Calculated properties

RbInSn3Ge2 [No. 36]
functional: DFT-HSE06
calculated minimum direct energy gap: 0.25 eV